Calculated properties

We ran HSE06 hybrid DFT on the Cl(O)-V(O) complex in sapphire (aluminum(III) oxide) and found that its binding energy (positive if they attract) (Cl_O(+1) + v_O(+2) → Cl_O–v_O(+3)) is -0.35 eV, its binding energy (positive if they attract) (Cl_O(+1) + v_O(+1) → Cl_O–v_O(+2)) is -0.21 eV, its binding energy (positive if they attract) (Cl_O(+1) + v_O(0) → Cl_O–v_O(+1)) is 0.29 eV and its binding energy (positive if they attract) (Cl_O(+1) + v_O(-1) → Cl_O–v_O(0)) is 1.56 eV.
We ran r²SCAN+rVV10 on W5Mo (P-3m1) and found that its density is 17.84 g/cm³, its energy above competing phases is 5 meV/atom, its cohesive energy is 8.00 eV/atom and its states at Fermi level is 0.44 per eV per atom.